When Ga3AlN3P (space group R3m) is calculated with MACE-MPA-0+D3(BJ) (machine-learned potential), the volume of the unit cell (hexagonal axes, 24 atoms) is 314.2 Å³.

We ran r2SCAN on tetragonal Sr2MgBN3 (space group P4/mmm) and found that its volume of the unit cell (7 atoms) is 111.3 Å³.

When Al3Cm3Si3O12N2 (space group C2) is calculated with r2SCAN, the volume of the unit cell is 531.3 Å³ and the number of atoms in the cell is 46.

We ran r2SCAN on gamma-CsPbI3 (space group Pnma) and found that its volume of the unit cell (Z = 4) is 931.6 Å³.

When triclinic MnFe2TeSe3 (space group P1) is calculated with r2SCAN, the volume of the unit cell (Z = 1) is 183.0 Å³.

We ran r2SCANh on Ca3CuGa2P3S (space group R3m) and found that its volume of the unit cell (hexagonal axes, 30 atoms) is 619.2 Å³.

When α-Fe2O3 (space group R-3c) is calculated with rigid-ion Morse (force field), the volume of the unit cell (hexagonal axes) is 285.1 Å³ and the number of atoms in the cell is 30.

We ran r2SCAN+rVV10 on rhombohedral Sr2CaCd2As2Se2 (space group R-3m) and found that its volume of the unit cell (hexagonal axes, 27 atoms) is 720.4 Å³.